Computed values

When La4Rh3Ga16 in P4/mmm is calculated with r2SCAN meta-GGA, the resistivity–mean free path product along the worst axis is 76.3 ×10⁻¹⁶ Ω m².

We ran r2SCAN+U on Ca₂YFe₄SbO₁₂ in P1̄ and found that its net spin moment with SOC is 10.00 μB per formula unit.